Calculated properties

DFT-r2SCAN gives a neutral W vacancy (8-fold site) in TaW2Mo4 (space group I4mm, No. 107) (35-atom cell, from the pure elements) a formation energy of 4.05 eV.
r²SCAN with HSE06 band edges gives a Zr self-interstitial in ordered Hf0.75Zr0.25O2 (space group P1, No. 1) (remark: further charges may be stable) a unpaired electrons (charge +4) of 0.00, a unpaired electrons (charge +3) of 1, a unpaired electrons (charge +1) of 1 and a unpaired electrons (charge 0) of 0.00.
r²SCAN+U gives Ni2Co(PO4)2 (space group P21, No. 4) an electron density of states mass of 24 m_e, an effective density of conduction states at 300 K of 2.9e+21 per cm³, a distance to the next conduction band of its spin of 0.02 eV, a hole mass of 16 m_e, a hole density of states mass of 14 m_e and an effective density of valence states at 300 K of 1.3e+21 per cm³.
DFT-r2SCAN gives cubic perovskite BaNbO3 (space group Pm-3m, No. 221) a reflectance (450 nm) of 7 %, a reflectance (550 nm) of 1 %, a reflectance (633 nm) of 74 % and a reflectance (650 nm) of 79 %.
DFT-r2SCAN predicts that TlAs2O6 (space group P-31m) (at 300 K) has a median speed (heat carriers along the worst direction) of 1.8 km/s and a median lifetime (heat carriers along the worst direction) of 25 ps.
DFT-r2SCAN gives Ca2RhCu2 (space group Immm) a mean Bader charge (Ca) of 1.32 e, a mean Bader charge (Rh) of -1.39 e and a mean Bader charge (Cu) of -0.62 e.
r²SCAN + SOC predicts that Cs7NbIn3As5 (space group P-1, No. 2) has a valence spin splitting of 0.00 meV, a valence spin splitting coefficient α of 0.00 eV Å, a conduction spin splitting of 0.00 meV and a conduction spin splitting coefficient α of 0.00 eV Å.
DFT-PBEsol predicts that the (010) surface of BaAu2GeTe4 (space group I222) (7.9 Å film) has a computed smallest direct gap of 0.828 eV.